rock-salt SrO (Fm-3m) / GGA-PBEsol / unit cell volume: 135.3 Å³ / number of formula units Z: 4 / volume per atom: 16.92 Å³
Sr3AsBr3 (#221) / r2SCAN+SOC / unit cell volume: 244.6 Å³ / number of atoms in the cell: 7
ordered ScSe0.2Te0.8 (#166) / r²SCAN / unit cell volume (hexagonal axes): 733.5 Å³ / number of atoms in the cell: 30
CoPd2PtSe6 (#148) / HSE / unit cell volume (hexagonal axes): 581.9 Å³ / number of atoms in the cell: 30
thorianite (thoria) / SCAN / unit cell volume (Z = 4): 175.1 Å³
Ca2TaIr4Si3 (#115) / MS-B86bl / unit cell volume (10 atoms): 175.7 Å³
CuTlI4 (#82) / GGA-PBEsol / unit cell volume: 455.2 Å³ / number of formula units Z: 2 / volume per atom: 37.93 Å³
LiVS3 (#8) / r2SCAN+D3(BJ)-ATM / unit cell volume: 217.2 Å³ / number of formula units Z: 2
ScSnTe (#129) / r2SCAN+SOC / unit cell volume (6 atoms): 151.5 Å³ / volume per atom: 25.25 Å³
Zr3Ti2N5 (#12) / GGA-PBEsol / unit cell volume: 217.7 Å³ / number of formula units Z: 2
ordered Cd0.8Zn0.2S (#119) / r2SCAN+rVV10 / unit cell volume (20 atoms): 475.9 Å³
defect chalcopyrite CdGa2S4 (I-4) / HSE06+D3 / unit cell volume: 305.6 Å³ / number of formula units Z: 2
LaScHf2O7 (#5) / CHGNet 0.3.0 (machine-learned potential) / unit cell volume (22 atoms): 360.8 Å³
Li4H3F (#187) / GGA-PBEsol / unit cell volume: 74.40 Å³ / number of formula units Z: 1
SrRhAs (P213) / rMS-RPBEl / unit cell volume: 283.0 Å³ / number of atoms in the cell: 12
Al2S3 (aluminium sulfide) (#44) / r²SCAN / unit cell volume (Z = 2): 219.3 Å³